Calculated properties

Crystal & Symmetry & Case & Functional & Remark & Result & experiment \\
\hline
Mg$_4$CuAl & I422, no. 97 & - & LDA & - & N(E) within ~0.2 eV of E$_F$ 0.387 states/eV per atom & - \\
Sc$_4$Rh$_2$CuZn & R$\bar{3}$m, no. 166 & (10$\bar{1}$0) face, 6.6 Å thin film & r²SCAN+rVV10 & - & N(E) within ~0.2 eV of E$_F$ 0.732 states/eV per atom & - \\
NiCdGa & Amm2, no. 38 & - & LDA & - & N(E) within ~0.2 eV of E$_F$ 0.422 states/eV per atom & - \\
YFe$_2$GeP & I4mm, no. 107 & uniaxial [110] strain of +2.4%, laterally clamped & r²SCAN & - & N(E) within ~0.2 eV of E$_F$ 0.503 states/eV per atom; elastic strain energy 7.899 meV/atom; applied uniaxial stress (σ > 0 for tension) 7.122 GPa & - \\
NbCr2C2 & R-3m & - & mBEEF & - & N(E) within ~0.2 eV of E$_F$ 0.906 states/eV per atom & - \\
silver indium ditelluride & P3m1, no. 156 & - & LDA & doubtful: the average over energy may be far from the value at the Fermi level itself, and can even change the other way & N(E) within ~0.2 eV of E$_F$ 0.192 states/eV per atom & - \\
dichromium tritelluride & R$\bar{3}$, no. 148 & in the Ti$_2$Te$_3$ lattice & MS-B86bl & - & N(E) within ~0.2 eV of E$_F$ 0.217 states/eV per atom; degree of spin polarisation around E$_F$ 76.24 %; highest spin moment of any atom 3.297 μB & unstrained Cr2Te3 (P-31c): ordered moment 2.1 μB (for Cr, neutron diffraction) \\
Mg$_5$Pd & P4/mmm, no. 123 & (110) face, 9.1 Å thin film & r²SCAN+SOC & doubtful & N(E) within ~0.2 eV of E$_F$ 0.347 states/eV per atom & - \\
Ba$_4$Ag & Pm$\bar{3}$m, no. 221 & - & WC & - & N(E) within ~0.2 eV of E$_F$ 1.114 states/eV per atom & - \\
CdSe$_2$ & Fm$\bar{3}$m, no. 225 & - & PBEsol & - & N(E) within ~0.2 eV of E$_F$ 0.691 states/eV per atom; average electron speed at the Fermi level 7.584 10⁵ m/s & - \\
AgIn$_5$ & Cmmm, no. 65 & (100) biaxial strain, ε = +1.6% & TM & - & N(E) within ~0.2 eV of E$_F$ 0.438 states/eV per atom & - \\
Ti$_3$Ga$_3$Al$_2$ & Pmmm, no. 47 & - & r²SCAN & - & N(E) within ~0.2 eV of E$_F$ 0.491 states/eV per atom; Hill shear modulus 80.57 GPa; Hill-averaged Young's modulus 196.9 GPa; ν$_{VRH}$ 0.222; longitudinal wave speed c$_L$ in a polycrystal 6.450 km/s; polycrystalline transverse sound velocity 3.854 km/s & - \\